At the PBEsol level, Sc6BC in No. 13 (superlattice, 2/2 stacking) shows a mean distance from C to its 6 nearest neighbours of 2.246 Å and a mean distance from B to its 6 nearest neighbours of 2.370 Å.